{"formula": "melt-quenched amorphous Hf–Si–O (22 at.% Hf, 11.3 at.% Si and 66.7 at.% O)", "xc": "r²SCAN with HSE06's shift", "remark": "a learned potential made the glass", "calculated Eg (Tauc) [eV]": 5.78, "refractive index at 633 nm": 1.885}
{"formula": "melt-quenched amorphous Si–B–Zr–O–N (28.3 at.% Si, 10.1 at.% B, 2 at.% Zr, 26.8 at.% O and 32.7 at.% N)", "xc": "r²SCAN with HSE06's shift", "remark": "a learned potential made the glass", "calculated Eg (Tauc) [eV]": 4.123, "refractive index at 633 nm": 1.819}
{"formula": "melt-quenched amorphous Ti–Hf–Mg–O (18.9 at.% Ti, 9.6 at.% Hf, 7.1 at.% Mg and 64.3 at.% O)", "xc": "r²SCAN with HSE06's shift", "remark": "a learned potential made the glass", "calculated Eg (Tauc) [eV]": 4.237, "refractive index at 633 nm": 2.181}
{"formula": "amorphous B55Al26Y19 oxide", "xc": "r²SCAN with HSE06's shift", "remark": "a learned potential made the glass", "calculated Eg (Tauc) [eV]": 6.859, "refractive index at 633 nm": 1.665}